First-principles data

formula & symmetry & system & method & remark & formation energy with Fermi level in mid gap [eV] \\
\hline
MgSiAsP & I212121 & P on As's site, in the growth that favours it most & r2SCAN with HSE06 band edges & - & -0.01 \\
LaMg$_{3}$Bi$_{3}$ & R$\bar{3}$, no. 148 & point defect $\mathrm{Ni_{Mg}}$, in the growth regime where the defect forms most readily & r2SCAN+rVV10 with HSE06 band edges & - & 1.54 \\
BiSbTe3 & R3m & Sb on Bi's site, in the growth that favours it most & r2SCAN+rVV10 with HSE06 band edges & - & -0.01 \\
Ba2ZnSb2 & Ibam & Ba on Zn's site, in the growth that favours it most & r2SCAN+rVV10 with HSE06 band edges & - & 1.82 \\
GeAs$_{2}$O$_{4}$ & P2$_{1}$/c, no. 14 & point defect $\mathrm{Se_{As}}$, 4e site at (0.38, 0.14, -0.0), most favorable growth conditions for the defect & r2SCAN with HSE06 band edges & - & 2.29 \\
Sn$_{2}$(SO$_{4}$)$_{3}$ & P$\bar{1}$, no. 2 & point defect $\mathrm{Cl_{O}}$, Wyckoff 2i, x = 0.32, y = 0.39, z = 0.86, growth conditions giving the defect its lowest formation energy & r2SCAN+rVV10 with HSE06 band edges & - & 2.12 \\
BaMgTe$_{2}$O$_{7}$ & Ama2, no. 40 & point defect $\mathrm{V_{Te}}$, 4b site (0.25, 0.43, 0.26), under growth conditions most favorable to the defect & r2SCAN with HSE06 band edges & further charges may be stable & 4.91 \\
thoreaulite (SnTa$_{2}$O$_{6}$) & - & point defect $\mathrm{Ti_{Ta}}$, in the growth regime where the defect forms most readily & r2SCAN with HSE06 band edges & further charges may be stable & 0.24 \\
SrMoO4 & P21/c & La on Sr's site, in the growth that favours it most & r2SCAN with HSE06 band edges & further charges may be stable & -0.97 \\
KLaS2 & R-3m & K vacancy, in the growth that favours it most & r2SCAN+rVV10 with HSE06 band edges & further charges may be stable & 0.85 \\
stannite Cu$_{2}$MgSnS$_{4}$ & - & point defect $\mathrm{V_{Cu}}$, in the growth regime where the defect forms most readily & r2SCAN with HSE06 band edges & - & 0.64 \\
ordered CdTe$_{0.75}$Se$_{0.25}$ & Pmm2, no. 25 & point defect $\mathrm{F_{Te}}$, growth environment most conducive to this defect, lattice site 1c (0.5, 0, 0.26) & r2SCAN+rVV10 with HSE06 band edges & - & 1.09 \\
ordered Mg$_{0.125}$Zn$_{0.875}$O & Cm, no. 8 & point defect $\mathrm{Nd_{Zn}}$, lattice site 2a (0.09 0 0.67), growth environment most favourable for its incorporation & r2SCAN with HSE06 band edges & further charges may be stable & -0.03 \\
cubic Y$_{2}$O$_{3}$ & Ia$\bar{3}$, no. 206 & point defect $\mathrm{Sn_{Y}}$, lattice site 8a (0 0 0), growth environment most favourable for its incorporation & r2SCAN with HSE06 band edges & - & 0.26 \\
delafossite AgScO$_{2}$ & - & point defect $\mathrm{Cl_{O}}$, chemical potentials set by the host's decomposition products & r2SCAN with HSE06 band edges & further charges may be stable & 2.99 \\
Ba$_{3}$As$_{2}$P$_{4}$O$_{16}$ & C2/c, no. 15 & point defect $\mathrm{O_{i}}$, in the growth regime where the defect forms most readily & r2SCAN with HSE06 band edges & further charges may be stable & 0.99 \\
ullmannite-type IrSbSe & P2$_{1}$3, no. 198 & point defect $\mathrm{N_{Se}}$, in the growth regime where the defect forms most readily & r2SCAN with HSE06 band edges & - & 3.77 \\
Hf$_{3}$O$_{3}$N$_{2}$ & Cmcm, no. 63 & point defect $\mathrm{C_{N}}$, in the growth regime where the defect forms most readily & r2SCAN with HSE06 band edges & - & 2.43 \\
ordered ZnSe$_{0.8}$S$_{0.2}$ & R3m, no. 160 & point defect $\mathrm{Al_{Zn}}$, lattice site 3a (0 0 0.2), growth environment most favourable for its incorporation & r2SCAN with HSE06 band edges & - & -0.09 \\
Ag$_{2}$CdO$_{4}$ & I4$_{1}$/a, no. 88 & point defect $\mathrm{H_{i}}$, chemical potentials set by the host's decomposition products & r2SCAN with HSE06 band edges & further charges may be stable & 0.29 \\
Ca$_{4}$NiO$_{6}$ & R$\bar{3}$c, no. 167 & point defect $\mathrm{Ca_{Ni}}$, chemical potentials set by the host's decomposition products & r2SCAN with HSE06 band edges & further charges may be stable & 4.45 \\
Ca$_{3}$Al$_{2}$N$_{4}$ & C2/c, no. 15 & point defect $\mathrm{Al_{Ca}}$, 4e site at (0, 0.1, 0.25), most favorable growth conditions for the defect & r2SCAN with HSE06 band edges & - & 1.87 \\
YSeF & P2$_{1}$/m, no. 11 & point defect $\mathrm{Cl_{Se}}$, 2e site at (0.16, 0.25, 0.99), most favorable growth conditions for the defect & r2SCAN with HSE06 band edges & further charges may be stable & -0.33 \\
ZnSnSbAs & Cc, no. 9 & point defect $\mathrm{Sb_{As}}$, in the growth regime where the defect forms most readily & r2SCAN+rVV10 with HSE06 band edges & - & 0.12 \\
MgHg$_{2}$S$_{3}$ & Imm2, no. 44 & point defect $\mathrm{Al_{Mg}}$, in the growth regime where the defect forms most readily & r2SCAN+rVV10 with HSE06 band edges & - & -0.54 \\
Ga$_{4}$SnO$_{7}$ & Pmn2$_{1}$, no. 31 & point defect $\mathrm{In_{Sn}}$, in the growth regime where the defect forms most readily & r2SCAN with HSE06 band edges & - & 1.19 \\
takedaite (Ca$_{3}$(BO$_{3}$)$_{2}$) & - & point defect $\mathrm{V_{Ca}}$, in the growth regime where the defect forms most readily & r2SCAN with HSE06 band edges & further charges may be stable & -0.15 \\
Y$_{2}$Mo$_{4}$O$_{15}$ & P2$_{1}$/c, no. 14 & point defect $\mathrm{H_{i}}$, in the growth regime where the defect forms most readily & r2SCAN with HSE06 band edges & further charges may be stable & -0.05 \\
Ba$_{3}$MgTa$_{2}$O$_{9}$ & P$\bar{3}$m1, no. 164 & point defect $\mathrm{Tb_{Ba}}$, lattice site 1a (0 0 0), growth environment most favourable for its incorporation & r2SCAN with HSE06 band edges & further charges may be stable & -0.31 \\
Ba$_{2}$GeSb$_{4}$S$_{10}$ & P4$_{2}$/mbc, no. 135 & point defect $\mathrm{As_{Ge}}$, in the growth regime where the defect forms most readily & r2SCAN+rVV10 with HSE06 band edges & - & 0.31 \\
Hg$_{4}$BeSe$_{5}$ & I$\bar{4}$, no. 82 & point defect $\mathrm{H_{i}}$, in the growth regime where the defect forms most readily & r2SCAN+rVV10 with HSE06 band edges & - & 0.97 \\
Bi$_{2}$MgO$_{4}$ & C2/m, no. 12 & point defect $\mathrm{H_{i}}$, in the growth regime where the defect forms most readily & r2SCAN with HSE06 band edges & - & 0.14 \\